Computed values

HSE06 predicts that the (1 1 0) surface of pyrite-type MgO$_2$ (outermost layer O, subsurface Mg$_2$O$_2$, from the bulk band edges) has an E$_{vac}$ − E$_{VBM}$ of 7.41 eV.
r2SCAN gives Be$_2$CdZnO$_4$ in P3m1, #156 a m$_e$* of 0.40 m_e.
In the lab, TiO2 (anatase, I41/amd) shows a hole mass of 0.8 m_e (298 K). HSE06 predicts that TiO$_2$ in I4$_1$/amd, #141 (remark: doubtful) has a hole effective mass (harmonic mean over directions) of 1.288 m_e.
r2SCAN predicts that MgBe$_{10}$C$_4$N$_2$ in R$\bar{3}$m, #166 has a rigidity modulus of 215 GPa and an elastic modulus of 475 GPa.
r2SCAN predicts that MgTaPd$_4$ in C2/m, #12 has a mean imaginary part of the interband dielectric function from 800 to 2500 nm of 40.
r2SCAN gives Ba$_2$Zn$_4$AlGe$_3$ in P$\bar{4}$m2, #115 a Ba 5p orbital occupancy per atom of 6.0, a centre of gravity of the occupied Ba 5p states with respect to the Fermi energy of -13.45 eV, a Zn 3d orbital occupancy per atom of 10, a centre of gravity of the occupied Zn 3d states with respect to the Fermi energy of -7.51 eV, an Al 3p orbital occupancy per atom of 2.7 and a centre of gravity of the occupied Al 3p states with respect to the Fermi energy of -2.74 eV.
r2SCAN predicts that Cu2ZnSiSe2S2 in C2 (at 300 K) has a lattice thermal conductivity of 5.7 W/(m·K), a phonon thermal conductivity of the isotopically pure crystal of 5.8 W/(m·K), a κ$_L$ at 100 nm grain size of 2.3 W/(m·K), a lattice thermal diffusivity of 3.0 mm²/s, an isochoric heat capacity per unit volume of 1.93 MJ/(m³ K) and a heat-capacity-weighted mean anharmonic linewidth relative to frequency (%) of 2.4.
r2SCAN+rVV10 shifted to the HSE06 gap predicts that CsRbAuAs in Ama2, #40 has a theoretical excess of the optical onset over the energy gap of 0.24 eV, a threshold energy for direct absorption of 10 per micrometer of 2.23 eV, an α$_{dir}$(589 nm) of 4.2 per μm and a η$_{max}$ of an ideal 0.5 μm thick solar cell (direct transitions only) of 25.0 %.
r2SCAN gives Zr$_5$CuBi$_3$ in P6$_3$/mcm, #193 a (1/ρ)(dρ/dT) at 300 K of 0.35 % per K, a 77 K resistivity of 9.1 micro-ohm cm, an electrical resistivity ρ at 300 K of a 8 nm wire oriented along the most favourable of the three axes of 38 micro-ohm cm, a current-weighted MFP at 300 K of 5.3 nm, a Drude relaxation time at 300 K of 12 fs and a κ$_{el}$ at 300 K from the Wiedemann–Franz relation of 15 W/(m·K).
Stillinger-Weber (force field) gives Zn$_2$SSe in I$\bar{4}$2d, #122 ((110) plane strained biaxially by +0.5%) a lowest Γ-point phonon frequency excluding acoustic modes (imaginary reported as negative) of 122.5 cm-1.
HSE06 + spin-orbit coupling gives electron carriers in KSn$_2$Cl$_5$ in I4/mcm, #140 a thermopower S with 1e+18 carriers/cm³ at 300 K of -512 μV K⁻¹, a thermopower S with 1e+19 carriers/cm³ at 300 K of -314 μV K⁻¹, a thermopower S with 1e+20 carriers/cm³ at 300 K of -129 μV K⁻¹ and a thermopower S with 1e+21 carriers/cm³ at 300 K of -72 μV K⁻¹.
r2SCAN with HSE06 band edges predicts that the Nb$_{\mathrm{Ti}}$ defect in BaTiO$_3$ in C222$_1$, #20 (4a (0.03, 0, 0)) (remark: further charges may be stable) has an unpaired-electron count n$_{unp}$ at a net charge of +1 of 0.00 and an unpaired-electron count n$_{unp}$ at a net charge of 0 of 1.